First-principles data

Sc3C4 [P4/mmm]
functional: r2SCAN
cell volume V (7 atoms): 84.42 Å³

AlB2-type CrB2
functional: PBEsol
cell volume V (Z = 1): 22.30 Å³
volume per atom: 7.432 Å³

hexagonal CsNiF3
functional: r2SCAN+rVV10
cell volume V: 168.9 Å³
number of atoms in the cell: 10

NaTaTe2 [P21/m]
functional: r2SCAN+rVV10
cell volume V: 199.4 Å³
number of formula units Z: 2

NaSc3HgSb3As [R3m]
functional: PET-OMat-S (machine-learned potential)
cell volume V (hexagonal axes): 866.7 Å³
number of formula units Z: 3

Li2MgGeTe4 [I-4]
functional: r2SCAN+rVV10
cell volume V (16 atoms): 496.0 Å³
volume per atom: 31.00 Å³

TiHf5Zr3 [P-62m]
functional: r2SCAN+rVV10
cell volume V: 193.7 Å³
number of formula units Z: 1
volume per atom: 21.52 Å³

ZrPtSn [Pnma]
functional: r2SCAN
cell volume V: 241.1 Å³
number of formula units Z: 4
volume per atom: 20.09 Å³

ScTi2N2 [Immm]
functional: r2SCAN
cell volume V: 123.3 Å³
number of formula units Z: 2

HoNi9Si4 [I4/mcm]
functional: PBE
cell volume V (56 atoms): 686.0 Å³

CaAl3BO7 [P21/c]
functional: HSE06
cell volume V: 544.8 Å³
number of formula units Z: 4

Co2Ga3 [P-3m1]
functional: r2SCAN
cell volume V: 66.73 Å³
number of atoms in the cell: 5

CaPd2Sn3 [C2/m]
functional: r2SCAN
cell volume V (36 atoms): 817.9 Å³

K5CuSb2 [P63/mmc]
functional: r2SCAN+rVV10
cell volume V (16 atoms): 606.6 Å³

Na4MgSi2Se6 [C2]
functional: HSE06
cell volume V (26 atoms): 614.8 Å³

GeSb2S4 [R3m]
functional: LDA
cell volume V (hexagonal axes, Z = 3): 455.6 Å³

LaYMn4Si4 [Cmmm]
functional: r2SCAN+rVV10
cell volume V (Z = 2): 329.1 Å³

AgBi [P4/mmm]
functional: PET-OMat-S (machine-learned potential)
cell volume V: 49.71 Å³
number of formula units Z: 1
volume per atom: 24.86 Å³

Pb3Nb2O8 [C2]
functional: PBEsol
cell volume V (26 atoms): 408.6 Å³

AgZn [R-3m]
functional: SevenNet-l3i5 (machine-learned potential)
cell volume V (hexagonal axes, 6 atoms): 99.17 Å³
volume per atom: 16.53 Å³

rock-salt SnSb [Fm-3m]
functional: PET-MAD-S 1.6 (machine-learned potential)
cell volume V (Z = 4): 229.6 Å³

PdSnSe [P213]
functional: r2SCAN
cell volume V: 253.8 Å³
number of atoms in the cell: 12

Ge4H4Se [Pm]
functional: optB86b-vdW
cell volume V (Z = 1): 176.2 Å³

YSb(PO4)2 [I-4m2]
functional: HSE06
cell volume V (24 atoms): 293.8 Å³

RbCuMnTe2 [I-4m2]
functional: r2SCAN
cell volume V (Z = 2): 293.1 Å³

La2Co3 [P-3m1]
functional: r2SCAN+rVV10
cell volume V (5 atoms): 113.7 Å³

ScFe2SiC [Cmcm]
functional: vdW-DF3-opt1
cell volume V: 238.0 Å³
number of atoms in the cell: 20

YP5 [P21/m]
functional: r2SCAN+rVV10
cell volume V (12 atoms): 242.4 Å³
volume per atom: 20.20 Å³

Pt3AuZn4 [P4/mmm]
functional: SevenNet-l3i5 (machine-learned potential)
cell volume V (Z = 1): 120.8 Å³

Cd2SSe [Cc]
functional: Stillinger-Weber (force field)
cell volume V: 839.4 Å³
number of formula units Z: 8

LuAgO2 [P63/mmc]
functional: HSE06
cell volume V (8 atoms): 127.3 Å³
volume per atom: 15.91 Å³

AgCu2Al [F-43m]
functional: PBE
cell volume V: 227.0 Å³
number of formula units Z: 4